Calculated properties

| compound | symmetry | theory | result |
|---|---|---|---|
| YCu3O4 | Pm-3n | DFT-r2SCAN | unit cell volume (16 atoms) 175.2 Å³; volume per atom 10.95 Å³ |
| NaBi3S4 | C2/m | optB86b-vdW | unit cell volume 393.9 Å³; number of formula units Z 2; volume per atom 24.62 Å³ |